Computed values

r²SCAN+rVV10 run on K2Nd2PaSe6 [C2/m] finished: NN Pa–Se separation = 2.87 Å, NN Nd–Se separation = 2.96 Å, NN K–Se separation = 3.30 Å
r²SCAN+rVV10 run on La6P5 [C2/m] finished: NN La–P separation = 2.90 Å
r²SCAN+rVV10 run on TlInPaBr6 [P-31c] finished: NN Pa–Br separation = 2.81 Å, NN In–Br separation = 3.24 Å, NN Tl–Br separation = 3.28 Å
r²SCAN+rVV10 run on In2GaAlTe4 [C2] finished: NN Al–Te separation = 2.64 Å, NN Ga–Te separation = 2.66 Å, NN In–Te separation = 3.21 Å
r2SCAN run on K2ScPuO6 [Fm-3m] finished: NN Pu–O separation = 2.00 Å, NN Sc–O separation = 2.11 Å, NN K–O separation = 2.91 Å
r2SCAN run on TaVB [Pnma] finished: NN V–B separation = 2.26 Å, NN Ta–B separation = 2.42 Å
r2SCAN run on BaNi2Ga3 [Cmcm] finished: NN Ni–Ga separation = 2.43 Å, NN Ba–Ga separation = 3.30 Å
r2SCAN run on MgHf2Zr [P4/mmm] finished: first-neighbor distance r(Hf–Hf) = 3.14 Å, first-neighbor distance r(Mg–Mg) = 3.14 Å, first-neighbor distance r(Zr–Zr) = 3.14 Å
r2SCAN run on Ca2Rh3As4 [Fmmm] finished: NN Rh–As separation = 2.44 Å, NN Ca–As separation = 3.11 Å
r2SCAN run on MgAg4Bi [F-43m] finished: first-neighbor distance r(Ag–Ag) = 2.77 Å, NN Ag–Bi separation = 3.27 Å, NN Mg–Ag separation = 3.27 Å
r²SCAN+rVV10 run on Rb2CaThTe4 [P2/m] finished: NN Th–Te separation = 3.11 Å, NN Ca–Te separation = 3.20 Å, NN Rb–Te separation = 3.59 Å
r²SCAN+rVV10 run on Tl4PoSe5 [I4/m] finished: NN Po–Se separation = 2.90 Å, NN Tl–Se separation = 3.00 Å
r²SCAN+rVV10 run on Na3YBi2Te6 [C2/m] finished: NN Y–Te separation = 3.10 Å, NN Bi–Te separation = 3.13 Å, NN Na–Te separation = 3.20 Å
r²SCAN+rVV10 run on Zr(NH3)F4 [P-1] finished: NN N–H separation = 1.02 Å, NN H–F separation = 1.91 Å, NN Zr–F separation = 1.97 Å
r²SCAN+rVV10 run on Mg2CdZn2Te5 [I-4m2] finished: NN Zn–Te separation = 2.66 Å, NN Mg–Te separation = 2.77 Å, NN Cd–Te separation = 2.81 Å
r²SCAN+rVV10 run on C24H26N2O14Zn2 [P-1] finished: NN H–O separation = 0.98 Å, NN H–C separation = 1.08 Å, NN C–O separation = 1.23 Å, NN N–C separation = 1.34 Å, first-neighbor distance r(C–C) = 1.38 Å, NN Zn–O separation = 1.95 Å
r²SCAN+rVV10 run on ordered KIn0.5Al0.5Se2 [I-4] finished: NN Al–Se separation = 2.39 Å, NN In–Se separation = 2.59 Å, NN K–Se separation = 3.20 Å
r2SCAN run on Pd2Pt2SeS3 [P-4m2] finished: NN Pt–S separation = 2.32 Å, NN Pd–S separation = 2.34 Å, NN Pd–Se separation = 2.43 Å
r2SCAN run on Ni4ZnSi [C2/m] finished: NN Ni–Si separation = 2.30 Å, NN Ni–Zn separation = 2.46 Å
r2SCAN run on Sr3Ga3Ge2TaO14 [P321] finished: NN Ge–O separation = 1.71 Å, NN Ga–O separation = 1.83 Å, NN Ta–O separation = 1.99 Å, NN Sr–O separation = 2.51 Å
r2SCAN run on MgPt2Zn3 [P6/mmm] finished: NN Pt–Zn separation = 2.49 Å, NN Mg–Pt separation = 2.95 Å
r²SCAN+rVV10 run on Sr3Al2As4 [C2/c] finished: NN Al–As separation = 2.46 Å, NN Sr–As separation = 3.06 Å
r²SCAN+rVV10 run on Cs3Ba2NpSe6 [C2/m] finished: NN Np–Se separation = 2.79 Å, NN Ba–Se separation = 3.26 Å, NN Cs–Se separation = 3.54 Å
r2SCAN run on Nb4AuB2S [P-6m2] finished: NN Nb–B separation = 2.23 Å, NN Nb–S separation = 2.56 Å, NN Nb–Au separation = 2.90 Å
r2SCAN run on V4CH3 [R-3m] finished: NN V–H separation = 1.98 Å, NN V–C separation = 2.00 Å
r²SCAN+rVV10 run on C8H7NS [P2_1] finished: NN C–H separation = 1.08 Å, NN C–N separation = 1.16 Å, first-neighbor distance r(C–C) = 1.39 Å, NN C–S separation = 1.67 Å
r²SCAN+rVV10 run on NaCeTeS [R3m] finished: NN Ce–S separation = 2.88 Å, NN Na–S separation = 3.06 Å, NN Na–Te separation = 3.15 Å
r²SCAN+U run on Ni3OF5 [P1] finished: NN Ni–O separation = 1.93 Å, NN Ni–F separation = 1.98 Å
r²SCAN+U run on Cs2TlCrF6 [Fm-3m] finished: NN Cr–F separation = 1.92 Å, NN Tl–F separation = 2.66 Å, NN Cs–F separation = 3.26 Å
r²SCAN+rVV10 run on CsAcSe2 [R-3m] finished: NN Ac–Se separation = 3.13 Å, NN Cs–Se separation = 3.66 Å
r2SCAN run on Y3MgZn4 [R-3m] finished: NN Y–Zn separation = 2.93 Å, NN Mg–Zn separation = 3.02 Å
r2SCAN run on ordered RhIn0.5Al0.5 [P4/mmm] finished: NN Rh–Al separation = 2.58 Å, NN Rh–In separation = 2.80 Å